Within optB88-vdW+U, C14H24CoN2O15As4 [C2/c] is found to have an effective mass of electrons of 5.04 m_e.

Within DFT (r2SCAN), Fe3InN [Pm-3m] is found to have a mass per unit volume of 8.12 g/cm³, a signed distance to the hull of all other phases (positive above) of 89 meV atom⁻¹, a cohesive energy of 4.22 eV/atom and a D(EF) of 0.17 per eV per atom.

Within DFT (r2SCAN), NaSm2IrO6 [P21/c] is found to have a per-axis rms displacement of Na atoms from equilibrium at 298 K of 0.086 Å, a per-axis rms displacement of Sm atoms from equilibrium at 298 K of 0.076 Å, a per-axis rms displacement of Ir atoms from equilibrium at 298 K of 0.059 Å and a per-axis rms displacement of O atoms from equilibrium at 298 K of 0.087 Å.

Within hybrid DFT (HSE06), an As_Sn center in Mg6GaSn [P4/mmm] (1-in-8 replacement) is found to have a density of states N(E) averaged over approximately EF ± 0.4 eV of 0.303 states/eV per atom.

Within r2SCAN+rVV10, C24H22Cu2I2N4 [P-1] is found to have an E_hull of 158 meV atom⁻¹, a cohesive energy of 4.99 eV/atom, a mass per unit volume of 2.23 g/cm³ and a formation energy with SOC of -0.053 eV/atom.

ordered Ga0.4Al0.6P [I-4m2] (P = 3 GPa) was studied in PET-OMat-S (machine-learned potential), where its softest optical mode frequency at q = 0 (negative if unstable) equals 86.93 cm^-1.

Within DFT (r2SCAN), LaScSn [P4/nmm] is found to have a number of 5d electrons per lanthanum atom in filled states of 2.1, an EF-referenced center of mass of the occupied La 5d partial DOS of -1.71 eV, a number of 4f electrons per lanthanum atom in filled states of 0.1, an EF-referenced center of mass of the occupied La 4f partial DOS of -1.35 eV, a number of 3d electrons per scandium atom in filled states of 1.8 and an EF-referenced center of mass of the occupied Sc 3d partial DOS of -1.43 eV.

Holes in Ag3PSe4 [Pmn21] was studied in r2SCAN + SOC (remark: The undoped crystal's own electrons and holes change the coefficient by 10 μV/K or more up to 10¹⁹ per cm³ at 900 K, and the second set's often at heavier doping and lower temperature too. Those values hang on the gap, and on giving electrons and holes the same relaxation time. r2SCAN usually makes a gap too narrow. HSE06 gives these bands a gap of 1.40 eV), where its max. power factor/τ (T = 300 K) equals 13 ×10¹⁰ W/(m K² s), its max. power factor/τ (T = 600 K) equals 27 ×10¹⁰ W/(m K² s) and its max. power factor/τ (T = 900 K) equals 33 ×10¹⁰ W/(m K² s).

Within DFT (r2SCAN), Sr2Au3Al6 [P-62m] is found to have a L* value of 78, a CIE a* of 9, a yellowness (b*) of 0.00 and a CIELAB chroma C* of 9.

Within DFT (r2SCAN), GaNbS2 [P-6m2] is found to have a shear elastic modulus of 35.7 GPa, a Young's modulus (Y) of 87.2 GPa, a Poisson's ratio of 0.22, a mass per unit volume of 4.79 g/cm³, a bulk modulus of elasticity of 51.8 GPa and a Ranganathan–Ostoja-Starzewski anisotropy index of 1.5.

Within r2SCAN+U, CuSn(SO4)2 [P-1] is found to have a principal EFG component Vzz at the Cu site of -23.2 ×10²¹ V/m², a ηQ(Cu) of 0.11, a Cu quadrupolar coupling magnitude of 124 MHz, a highest Cu NQR frequency of 61.9 MHz, a principal EFG component Vzz at the Sn site of -3.40 ×10²¹ V/m² and a ηQ(Sn) of 0.88.

Fm-3m TiN(100) on P4/mmm TiAl(110) was studied in r2SCAN+rVV10, where its work of separation equals 2.00 J m-2, its minimum atom–atom distance between film and substrate equals 2.09 Å and its Φ(TiN) − Φ(TiAl) equals -1.38 eV.

Within r2SCAN+rVV10, SrZnBi2 [Pnma] is found to have a R at λ = 450 nm of 54 %, a R at λ = 550 nm of 45 %, a R at λ = 633 nm of 39 % and a R at λ = 650 nm of 40 %.

NbVO4 [Cmm2] was studied in r2SCAN+U, where its pressure coefficient of the band gap dE_g/dP equals -38.2 meV/GPa, its calculated volume deformation potential of the band gap aV equals 7.55 eV, its log-log slope of magnetic moment versus volume equals 0.24 and its bulk modulus of elasticity equals 198 GPa.

Ba4Mn4SbO3(PO4)(P2O7)3 [P1] was studied in r2SCAN+U, where its bulk elastic modulus equals 62 GPa.

Within r2SCAN+rVV10, Ca3ScTe4 [Cmmm] is found to have a ΔHf of -1.73 eV/atom.

Within DFT (LDA), CuGaSe2 [Ibam] is found to have a hole conductivity effective mass (directional harmonic mean) of 0.341 m_e. As measured, CuGaSe2 (I-42d) has a hole mass of 1.2 m_e.

BaSrCuZn [R3m] was studied in r2SCAN+rVV10, where its ΔHf equals -0.10 eV/atom.

Within DFT (r2SCAN), the (201) surface of Hf3ZrO [Cm] is found to have a surface energy σ of 2.04 J m-2.

monoclinic Bi4Ti3O12 was studied in DFT (r2SCAN), where its ⟨q_Bader⟩(Bi) equals 2.00 e, its ⟨q_Bader⟩(Ti) equals 2.31 e and its ⟨q_Bader⟩(O) equals -1.24 e.

Within DFT (r2SCAN), CaAl2HfO6 [I41/a] is found to have a mass per unit volume of 5.52 g/cm³, a signed distance to the hull of all other phases (positive above) of 49 meV atom⁻¹ and a cohesive energy of 6.71 eV/atom.

Within DFT (r2SCAN), SrY2Ni4Ga2 [C2/m] is found to have a density of states N(E) averaged over approximately EF ± 0.2 eV of 0.570 states/eV per atom.

Nb2V4InSn [Pmmn] was studied in DFT (r2SCAN), where its magnetic moment per atom equals 0.00 μ_B/atom.

Within r2SCAN+rVV10 shifted to the HSE06 gap, Ba3SiBr2 [C2/m] is found to have a calculated E_onset − Eg of 0.15 eV, a lowest photon energy with direct absorption coefficient α_dir ≥ 10 μm⁻¹ of 1.18 eV, a direct absorption coefficient at 589 nm of 22 per μm and an ideal PCE at 0.5 μm absorber thickness (direct transitions only) of 13.8 %.